DFT results

According to r²SCAN, Zn$_8$CaSr$_3$ (R3m, #160) has an elastic constant C$_{11}$ of 79.9 GPa, an elastic constant C$_{12}$ of 29.2 GPa, an elastic constant C$_{13}$ of 26.5 GPa, an elastic constant C$_{33}$ of 78.8 GPa, an elastic constant C$_{44}$ of 23.9 GPa and an elastic constant C$_{14}$ of -3.4 GPa.